Computed values

Within PET-OMat-S (machine-learned potential), Hf3GeO8 (space group Immm) is found to have a volume of the unit cell (24 atoms) of 287.4 Å³.

Within r2SCAN meta-GGA, Sc2Ti2CBi2 (space group I4/mmm) is found to have a unit cell volume of 278.2 Å³, a number of atoms in the cell of 14 and a volume per atom of 19.87 Å³.

Within DFT (PBEsol), Sr2YInSe5 (space group Cmc21) is found to have a unit-cell volume (Z = 4) of 963.6 Å³.

ZnBeSeTe (space group I-4m2) was studied in PET-OMAD-S (machine-learned potential), where its conventional cell volume equals 711.0 Å³, its number of formula units Z equals 8 and its volume per atom equals 22.22 Å³.

Within PET-OMat-S (machine-learned potential), Rb5CuSe3 (space group P-62m) is found to have a unit-cell volume (9 atoms) of 369.9 Å³.

SnSi5 (space group P-3m1) was studied in PET-OMAD-S (machine-learned potential), where its conventional cell volume equals 265.5 Å³ and its number of atoms in the cell equals 12.

NbTiGe2Si2 (space group F222) was studied in PET-OMAD-S (machine-learned potential), where its unit-cell volume (24 atoms) equals 357.9 Å³.

In3AuZr4 (space group P4/mmm) was studied in DFT (PBEsol), where its unit cell volume (8 atoms) equals 165.0 Å³.